crystal	symmetry	case	theory	remark	result
AgMnTaS4	Imma	-	DFT (r2SCAN)	-	elastic stiffness C11 121 GPa; elastic stiffness C12 44.0 GPa; elastic stiffness C13 49.7 GPa; elastic stiffness C22 94.6 GPa; elastic stiffness C23 65.6 GPa; elastic stiffness C33 86.8 GPa
IrSbTe	P213	+2% biaxial strain in the (111) plane	DFT-PBEsol	-	calculated smallest direct gap 0.895 eV
Cs2K2OsO4	C2/m	-	r²SCAN shifted to the HSE06 gap	-	calculated energy difference ΔE (absorption onset minus band gap) 0.14 eV; absorption threshold for vertical transitions at α = 10 μm⁻¹ 3.57 eV; α at 589 nm (direct transitions only) 0.36 per μm; ideal solar cell efficiency for a 0.5 μm thick absorber with direct absorption only 11.9 %
MgAg2Zn2	P4/mbm	-	DFT (r2SCAN)	-	minimum silver–zinc bond distance d_min 2.61 Å; minimum magnesium–silver bond distance d_min 2.86 Å
C2H8N10O2	P21/c	-	r²SCAN+rVV10 shifted to the HSE06 gap	-	refractive index at 589 nm for light polarized at 26° to a 1.53; n(589 nm) at 15° from c 1.99; index of refraction along b at a wavelength of 589 nm 2.00
ZrHSeBr	R3m	-	r²SCAN+rVV10 shifted to the HSE06 gap	-	refractive index at 589 nm (E ⊥ c) 3.10; nc(589 nm) 2.73
Al2Ga4N3P3	P2	Si dopant on a P site (Si_P) (next to 4 Ga), substituted fraction x = 1/6	DFT-PBEsol	-	substitution energy E_sub 1.9 eV
ThCe5N6	C2/m	-	DFT (r2SCAN)	-	magnetic moment on the thorium atom 0.03 μB
BeCa2N2	C2/m	-	DFT (r2SCAN)	-	magnetization M 0.0 μB/atom
La3Pt2AgIn3	P-62m	-	DFT (r2SCAN)	-	mean atomic volume 25 Å3/atom
SnFeLa2	Pnma	-	MACE-MPA-0 (machine-learned potential)	doubtful: it relaxed to a cell whose proportions differ from the given one's by over 8%	lowest zone-center optical phonon frequency (negative if imaginary) 38.07 1/cm
Gd3NCl6	P-1	-	hybrid DFT (HSE06)	-	calculated minimum direct energy gap 4.98 eV